1. C$_{18}$H$_{12}$CrF$_{6}$ (P$\bar{1}$): r2SCAN+rVV10 conduction-band density-of-states effective mass 1.7 m₀, 300 K effective density of conduction-band states N$_{C}$ 5.3e+19 cm^-3, CB1–CB2 separation 0.45 eV, hole effective mass 24 m₀, valence-band density-of-states effective mass 15 m₀, effective density of states in the valence band at room temperature 1.4e+21 cm^-3
2. MgCdSe$_{2}$ (Pmc2$_{1}$): r2SCAN+rVV10 conduction-band density-of-states effective mass 0.17 m₀, 300 K effective density of conduction-band states N$_{C}$ 1.8e+18 cm^-3, CB1–CB2 separation 1.12 eV, hole effective mass 1.4 m₀, valence-band density-of-states effective mass 1.9 m₀, effective density of states in the valence band at room temperature 6.4e+19 cm^-3
3. N2S3O (Cc): r2SCAN+rVV10 conduction-band density-of-states effective mass 14 m₀, 300 K effective density of conduction-band states N$_{C}$ 1.3e+21 cm^-3, CB1–CB2 separation 0.05 eV, hole effective mass 6.0 m₀, valence-band density-of-states effective mass 7.3 m₀, effective density of states in the valence band at room temperature 4.9e+20 cm^-3
4. AgAsO$_{2}$ (C2): DFT (r2SCAN) conduction-band density-of-states effective mass 2.5 m₀, 300 K effective density of conduction-band states N$_{C}$ 1e+20 cm^-3, CB1–CB2 separation 0.55 eV, hole effective mass 1.9 m₀, valence-band density-of-states effective mass 3.1 m₀, effective density of states in the valence band at room temperature 1.4e+20 cm^-3
5. BaZnTiSe4 (P4/nbm): r2SCAN+rVV10 conduction-band density-of-states effective mass 1.4 m₀, 300 K effective density of conduction-band states N$_{C}$ 4e+19 cm^-3, CB1–CB2 separation 0.06 eV, hole effective mass 0.87 m₀, valence-band density-of-states effective mass 1.5 m₀, effective density of states in the valence band at room temperature 4.6e+19 cm^-3
6. CsTlAl$_{2}$Cl$_{8}$ (R$\bar{3}$): r2SCAN+rVV10 conduction-band density-of-states effective mass 0.69 m₀, 300 K effective density of conduction-band states N$_{C}$ 1.4e+19 cm^-3, CB1–CB2 separation 0.65 eV, hole effective mass 5.6 m₀, valence-band density-of-states effective mass 12 m₀, effective density of states in the valence band at room temperature 1.1e+21 cm^-3
7. Cs$_{4}$LaPm$_{3}$Se$_{8}$ (R$\bar{3}$m): r2SCAN+rVV10 conduction-band density-of-states effective mass 1.1 m₀, 300 K effective density of conduction-band states N$_{C}$ 2.8e+19 cm^-3, CB1–CB2 separation 0.00 eV, hole effective mass 0.85 m₀, valence-band density-of-states effective mass 1.7 m₀, effective density of states in the valence band at room temperature 5.4e+19 cm^-3
8. MgCd$_{3}$O$_{4}$ (Cmmm): DFT (r2SCAN) conduction-band density-of-states effective mass 0.19 m₀, 300 K effective density of conduction-band states N$_{C}$ 2.2e+18 cm^-3, CB1–CB2 separation 4.22 eV, hole effective mass 0.86 m₀, valence-band density-of-states effective mass 2.4 m₀, effective density of states in the valence band at room temperature 9.4e+19 cm^-3